Simulation summary

orthorhombic Ca2In3Bi3 [Pmmm, no. 47]
functional: r2SCAN+rVV10
energy above hull (E_hull): 61 meV per atom
atomization energy per atom: 2.95 eV/atom
D(EF): 0.41 per eV per atom
bare linear specific-heat coefficient γb: 7.76 mJ/(mol K²)
density ρ: 7.74 g/cm³
energy of formation including the spin-orbit interaction: -0.451 eV/atom

tetragonal KNaSmTaO5 [P4/nmm, no. 129]
functional: r²SCAN
vibrational entropy at 50 K: 20.7 J/(mol K)
vibrational entropy at 100 K: 65.7 J/(mol K)
vibrational entropy at 200 K: 150.3 J/(mol K)
vibrational entropy at 298 K: 216.9 J/(mol K)
vibrational entropy at 600 K: 355.5 J/(mol K)
vibrational entropy at 1000 K: 466.2 J/(mol K)

orthorhombic ScRuAl [Imma, no. 74]
functional: r²SCAN
energy above hull (E_hull): 42 meV per atom
atomization energy per atom: 5.29 eV/atom
D(EF): 0.50 per eV per atom
bare linear specific-heat coefficient γb: 3.54 mJ/(mol K²)
density ρ: 5.76 g/cm³

monoclinic Ca5Y [P2/m, no. 10]
functional: r²SCAN
energy above hull (E_hull): 66 meV per atom
atomization energy per atom: 2.36 eV/atom
D(EF): 0.86 per eV per atom
bare linear specific-heat coefficient γb: 12.18 mJ/(mol K²)
density ρ: 1.94 g/cm³

tetragonal Pt2CuAl [P4/mmm, no. 123]
functional: r²SCAN
lowest optical phonon frequency at Γ (imaginary shown as negative): 97.42 cm⁻¹
average linear CTE at 300 K: 9.955 10⁻⁶/K
heat-capacity-weighted average of the mode Grüneisen parameters at 300 K: 2.308
heat capacity Cp at 300 K: 96.20 J/(mol K)
entropy at 298.15 K: 136.88 J/(mol K)

hexagonal YFe3Ga2 [P6/mmm, no. 191]
functional: r²SCAN
energy above hull (E_hull): 136 meV per atom
atomization energy per atom: 4.22 eV/atom
D(EF): 0.53 per eV per atom
bare linear specific-heat coefficient γb: 7.50 mJ/(mol K²)
density ρ: 7.07 g/cm³

trigonal BaSr3Zn8 [P3m1, no. 156]
functional: r²SCAN
energy above hull (E_hull): 56 meV per atom
atomization energy per atom: 1.78 eV/atom
D(EF): 0.52 per eV per atom
bare linear specific-heat coefficient γb: 14.8 mJ/(mol K²)
density ρ: 5.57 g/cm³

La3BiNTe [P21/m]
functional: r2SCAN+rVV10
energy above hull (E_hull): 111 meV per atom
atomization energy per atom: 5.27 eV/atom
D(EF): 0.48 per eV per atom
bare linear specific-heat coefficient γb: 6.78 mJ/(mol K²)
density ρ: 6.33 g/cm³
energy of formation including the spin-orbit interaction: -1.510 eV/atom

tetragonal Sc2MgPt3 [P4/mmm, no. 123]
functional: r²SCAN
energy above hull (E_hull): 10 meV per atom
atomization energy per atom: 5.66 eV/atom
D(EF): 0.43 per eV per atom
bare linear specific-heat coefficient γb: 6.12 mJ/(mol K²)
density ρ: 11.36 g/cm³
energy of formation including the spin-orbit interaction: -1.153 eV/atom

monoclinic Ag3NiCl8 [C2/m, no. 12]
functional: r2SCAN+U+rVV10
energy above hull (E_hull): 16 meV per atom
D(EF): 0.33 per eV per atom
bare linear specific-heat coefficient γb: 9.5 mJ/(mol K²)
density ρ: 4.05 g/cm³

6H-A phase of Ba3NiSb2O9
functional: r2SCAN+U
vibrational entropy at 50 K: 33 J/(mol K)
vibrational entropy at 100 K: 111 J/(mol K)
vibrational entropy at 200 K: 255 J/(mol K)
vibrational entropy at 298 K: 368 J/(mol K)
vibrational entropy at 600 K: 600 J/(mol K)
vibrational entropy at 1000 K: 783 J/(mol K)

hexagonal HfPdGa [P-62c, no. 190]
functional: r²SCAN
vibrational entropy at 50 K: 13.2 J/(mol K)
vibrational entropy at 100 K: 41.4 J/(mol K)
vibrational entropy at 200 K: 84.9 J/(mol K)
vibrational entropy at 298 K: 112.8 J/(mol K)
vibrational entropy at 600 K: 164.1 J/(mol K)
vibrational entropy at 1000 K: 201.9 J/(mol K)

rhombohedral Nd2Fe15Co2 [R-3m, no. 166]
functional: r²SCAN
energy above hull (E_hull): 110 meV per atom
D(EF): 0.64 per eV per atom
bare linear specific-heat coefficient γb: 28.5 mJ/(mol K²)
density ρ: 7.73 g/cm³
net magnetic moment excluding 4f moments: 42.08 μB per formula unit

monoclinic La8Ru2Zn [C2/m, no. 12]
functional: r²SCAN
energy above hull (E_hull): 92 meV per atom
atomization energy per atom: 4.32 eV/atom
D(EF): 0.97 per eV per atom
bare linear specific-heat coefficient γb: 25.3 mJ/(mol K²)
density ρ: 6.20 g/cm³

monoclinic V2Cr8Fe [C2/m, no. 12]
functional: r²SCAN
energy above hull (E_hull): 97 meV per atom
atomization energy per atom: 3.74 eV/atom
D(EF): 0.47 per eV per atom
bare linear specific-heat coefficient γb: 12.2 mJ/(mol K²)
density ρ: 6.75 g/cm³

Co3Pt2Cu [C2/m], -0.75% biaxial strain in the (001) plane
functional: PBEsol+DMFT
Sommerfeld coefficient: 120.48 mJ/(mol K²)

orthorhombic Y4AsSe3 [Cmmm, no. 65]
functional: r²SCAN
energy above hull (E_hull): 0.0 meV per atom
atomization energy per atom: 5.37 eV/atom
D(EF): 0.42 per eV per atom
bare linear specific-heat coefficient γb: 7.92 mJ/(mol K²)
density ρ: 5.73 g/cm³

Mg6GeO8 [Fm-3m]
functional: r²SCAN
vibrational entropy at 50 K: 3 J/(mol K)
vibrational entropy at 100 K: 24 J/(mol K)
vibrational entropy at 200 K: 111 J/(mol K)
vibrational entropy at 298 K: 204 J/(mol K)
vibrational entropy at 600 K: 423 J/(mol K)
vibrational entropy at 1000 K: 604 J/(mol K)

CoNi3S4 [P-43m]
functional: PBEsol+DMFT
Sommerfeld coefficient: 22.136 mJ/(mol K²)

Cd8Te7Se [F-43m]
functional: r2SCAN+rVV10
vibrational entropy at 50 K: 168 J/(mol K)
vibrational entropy at 100 K: 355 J/(mol K)
vibrational entropy at 200 K: 602 J/(mol K)
vibrational entropy at 298 K: 755 J/(mol K)
vibrational entropy at 600 K: 1030 J/(mol K)
vibrational entropy at 1000 K: 1234 J/(mol K)

Cu2B2SeS3 [C2]
functional: r²SCAN
molar heat capacity at constant volume at 50 K: 29.6 J/(mol K)
molar heat capacity at constant volume at 100 K: 74.4 J/(mol K)
molar heat capacity at constant volume at 200 K: 131.2 J/(mol K)
molar heat capacity at constant volume at 298 K: 160.0 J/(mol K)
molar heat capacity at constant volume at 600 K: 187.2 J/(mol K)
molar heat capacity at constant volume at 1000 K: 195.2 J/(mol K)

rhombohedral Ga4B6O15 [R3, no. 146]
functional: r²SCAN
molar heat capacity at constant volume at 50 K: 32 J/(mol K)
molar heat capacity at constant volume at 100 K: 120 J/(mol K)
molar heat capacity at constant volume at 200 K: 265 J/(mol K)
molar heat capacity at constant volume at 298 K: 362 J/(mol K)
molar heat capacity at constant volume at 600 K: 512 J/(mol K)
molar heat capacity at constant volume at 1000 K: 575 J/(mol K)

trigonal Ni2Cu [P-3m1, no. 164], biaxially strained by +1.5% in the (0001) plane, cell otherwise fixed
functional: PBEsol+DMFT
Sommerfeld coefficient: 43.89 mJ/(mol K²)

orthorhombic HoCo5P3 [Pnma, no. 62]
functional: r²SCAN
energy above hull (E_hull): 0.0 meV per atom
D(EF): 0.22 per eV per atom
bare linear specific-heat coefficient γb: 4.68 mJ/(mol K²)
density ρ: 8.54 g/cm³
net magnetic moment excluding 4f moments: 0.00 μB per formula unit

hexagonal Zr3CoAl3Sn2 [P-62m, no. 189]
functional: r²SCAN
energy above hull (E_hull): 78 meV per atom
atomization energy per atom: 4.85 eV/atom
D(EF): 0.35 per eV per atom
bare linear specific-heat coefficient γb: 7.38 mJ/(mol K²)
density ρ: 6.34 g/cm³
energy of formation including the spin-orbit interaction: -0.509 eV/atom

trigonal Sr3SSe2 [P-3m1, no. 164]
functional: r²SCAN
entropy at 298.15 K: 229.98 J/(mol K)

monoclinic CaB12H12 [C2/c, no. 15]
functional: r²SCAN
vibrational entropy at 50 K: 20 J/(mol K)
vibrational entropy at 100 K: 50 J/(mol K)
vibrational entropy at 200 K: 108 J/(mol K)
vibrational entropy at 298 K: 175 J/(mol K)
vibrational entropy at 600 K: 398 J/(mol K)
vibrational entropy at 1000 K: 632 J/(mol K)

hexagonal Zr3PtPd2Al3 [P-62m, no. 189]
functional: PBEsol+DMFT
Sommerfeld coefficient: 15.030 mJ/(mol K²)

tetragonal Y2MgMnC [P4/mmm, no. 123]
functional: r²SCAN
energy above hull (E_hull): 5 meV per atom
atomization energy per atom: 4.43 eV/atom
D(EF): 0.43 per eV per atom
bare linear specific-heat coefficient γb: 5.10 mJ/(mol K²)
density ρ: 4.40 g/cm³

γ-brass Fe2Zn11
functional: r²SCAN
energy above hull (E_hull): 13 meV per atom
atomization energy per atom: 1.97 eV/atom
D(EF): 0.33 per eV per atom
bare linear specific-heat coefficient γb: 10.1 mJ/(mol K²)
density ρ: 7.80 g/cm³

VZrCN [P4/nmm]
functional: PBEsol+DMFT
Sommerfeld coefficient: 5.336 mJ/(mol K²)

hexagonal La3Rh9Sn3Si2 [P-62m, no. 189]
functional: r²SCAN
energy above hull (E_hull): 20 meV per atom
atomization energy per atom: 5.54 eV/atom
D(EF): 0.20 per eV per atom
bare linear specific-heat coefficient γb: 8.0 mJ/(mol K²)
density ρ: 9.61 g/cm³
energy of formation including the spin-orbit interaction: -0.844 eV/atom